Calculated properties

formula & space group & method & remark & result \\
\hline
PrP5 & P21/m & r²SCAN & 4f levels left out & E_hull 0.0 meV atom⁻¹; ρ 3.73 g/cm^3 \\
Ca2CeThP4 & P2/m & r²SCAN+rVV10 & - & E_hull 2 meV atom⁻¹; energy of cohesion 5.23 eV atom⁻¹; ρ 4.79 g/cm^3; spin-orbit-corrected formation energy per atom -1.572 eV atom⁻¹ \\